{"formula": "Ge", "sg": "Ia-3", "xc": "SevenNet-l3i5 (machine-learned potential)", "unit cell volume (16 atoms) [Å³]": 351.9}
{"formula": "ordered HfSe1.5Te0.5", "sg": "P-3m1", "xc": "PBE+D3(BJ)", "unit cell volume [Å³]": 302.8, "number of atoms in the cell": 12, "volume per atom [Å³]": 25.23}
{"formula": "TiMo", "sg": "Cmmm", "xc": "DFT-PBE", "volume of the unit cell [Å³]": 63.78, "number of atoms in the cell": 4}
{"formula": "Ta3SbN4O4", "sg": "Cm", "xc": "DFT-PBE", "unit cell volume (Z = 2) [Å³]": 333.3}
{"formula": "VHI", "sg": "P63/mmc", "xc": "SevenNet-0 (machine-learned potential)", "unit cell volume [Å³]": 139.3, "number of atoms in the cell": 6}
{"formula": "hexagonal LiZnSb", "sg": "P6_3mc", "xc": "DFT (r2SCAN)", "cell volume (Z = 2) [Å³]": 121.3}
{"formula": "Sc5Si4", "sg": "Cmce", "xc": "DFT (r2SCAN)", "unit cell volume (Z = 4) [Å³]": 696.2, "volume per atom [Å³]": 19.34}
{"formula": "InAl2P2As", "sg": "Cm", "xc": "MS-B86bl", "cell volume [Å³]": 279.5, "number of atoms in the cell": 12}
{"formula": "TlPbBr3", "sg": "R-3c", "xc": "DFT-PBEsol", "cell volume V (hexagonal axes) [Å³]": 1092, "number of formula units Z": 6}
{"formula": "Na4B2O5", "sg": "C2/c", "xc": "DFT (r2SCAN)", "unit cell volume [Å³]": 581.2, "number of atoms in the cell": 44}
{"formula": "Sn2Ge3", "sg": "R3m", "xc": "r²SCAN+SOC", "conventional cell volume (hexagonal axes) [Å³]": 828.5, "number of formula units Z": 6}
{"formula": "WTiS2Se2", "sg": "Cm", "xc": "GFN1-xTB (tight binding)", "cell volume V (Z = 2) [Å³]": 211.1, "volume per atom [Å³]": 17.59}
{"formula": "Mg3Cu5O8", "sg": "Pm", "xc": "SevenNet-0 (machine-learned potential)", "cell volume V (16 atoms) [Å³]": 190.1}
{"formula": "ZrAuAl", "sg": "F-43m", "xc": "DFT-PBEsol", "conventional cell volume (Z = 4) [Å³]": 243.9, "volume per atom [Å³]": 20.33}
{"formula": "TmNiP", "sg": "P6_3/mmc", "xc": "DFT (r2SCAN)", "volume of the unit cell (12 atoms) [Å³]": 193.3}
{"formula": "YInS3", "sg": "Cmc2_1", "xc": "HSE06+D3", "unit cell volume (Z = 4) [Å³]": 496.0, "volume per atom [Å³]": 24.80}
{"formula": "ordered Sn0.4Ge0.2Si0.4", "sg": "R-3m", "xc": "DFT-PBEsol", "cell volume V (hexagonal axes, 30 atoms) [Å³]": 777.1}
{"formula": "B4N2PAs", "sg": "P3m1", "xc": "DFT (r2SCAN)", "volume of the unit cell (8 atoms) [Å³]": 74.10}
{"formula": "orthorhombic PtGe", "xc": "rev-vdW-DF2", "unit-cell volume [Å³]": 133.0, "number of atoms in the cell": 8}
{"formula": "SrSc2Te4", "sg": "Cmcm", "xc": "r²SCAN+rVV10", "unit cell volume [Å³]": 859.6, "number of atoms in the cell": 28}
{"formula": "LaScAl2O6", "sg": "P-3m1", "xc": "MACE-MPA-0 (machine-learned potential)", "cell volume (10 atoms) [Å³]": 120.1, "volume per atom [Å³]": 12.01}
{"formula": "Cd6PAs3", "sg": "R-3m", "xc": "DFT-PBE", "conventional cell volume (hexagonal axes) [Å³]": 797.2, "number of formula units Z": 3}
{"formula": "W2MnSe4Te2", "sg": "P3m1", "xc": "r²SCAN+rVV10", "remark": "not the ground state", "unit cell volume [Å³]": 205.9, "number of atoms in the cell": 9}
{"formula": "NaCoAs", "sg": "P4/nmm", "xc": "DFT (LDA)", "cell volume V [Å³]": 97.44, "number of formula units Z": 2}